{"compound": "4H-CSi", "system": "600 K", "method": "r2SCAN", "frequency at 50% cumulative lattice thermal conductivity [1/cm]": 203, "frequency at 90% cumulative lattice thermal conductivity [1/cm]": 400}
{"compound": "MgScInS4", "space_group": "Imma", "system": "at 300 K", "method": "r2SCAN", "frequency below which phonons contribute 50% of κL in 100 nm grains [1/cm]": 65, "frequency below which phonons contribute 90% of κL in 100 nm grains [1/cm]": 169}
{"compound": "KNpO5Sr2", "space_group": "Immm", "method": "r2SCAN+U", "average Bader volume per K atom [Å³]": 22.0, "average Bader volume per Sr atom [Å³]": 18.1, "average Bader volume per Np atom [Å³]": 14.8, "average Bader volume per O atom [Å³]": 17.4}
{"compound": "Al2GaInN4", "space_group": "C2/m", "method": "PBEsol", "electron band mass [m_e]": 0.34}